DFT results

| Formula | Symmetry | Functional | Result |
|---|---|---|---|
| InPt2Y | P63/mmc, no. 194 | r2SCAN | shear modulus G 40.0 GPa; elastic modulus 109 GPa; negative ratio of transverse to axial strain 0.36; ρ_calc 12.2 g/cm^3; bulk modulus 134 GPa; elastic anisotropy (universal index) 0.26 |
| HgIn | R-3m, no. 166 | r²SCAN+rVV10 | shear modulus G 8 GPa; elastic modulus 23 GPa |
| BiSbTi6 | Amm2, no. 38 | r2SCAN | shear modulus G 49.5 GPa; elastic modulus 129 GPa; negative ratio of transverse to axial strain 0.30; ρ_calc 7.04 g/cm^3; bulk modulus 110 GPa; elastic anisotropy (universal index) 0.33 |
| B3InO6 | C2, no. 5 | r2SCAN | shear modulus G 22 GPa; elastic modulus 61 GPa |